Y6PbGe3Si4 [P1] by mBEEF -> N(E) within ~0.4 eV of EF 0.409 states/eV per atom